Simulation summary

amorphous Hf0.62Zr0.38O2 / r²SCAN+rVV10 (remark: a learned potential made the glass; this method failed its lab check; its conductivities tend to be low) / Allen-Feldman thermal conductivity at 300 K: 0.894 W/(m K) / thermal diffusivity at 300 K: 0.355 mm²/s
amorphous Ta48Ti27La25 oxide / r²SCAN+rVV10 (remark: a learned potential made the glass; this method failed its lab check; its conductivities tend to be low) / Allen-Feldman thermal conductivity at 300 K: 0.736 W/(m K) / thermal diffusivity at 300 K: 0.322 mm²/s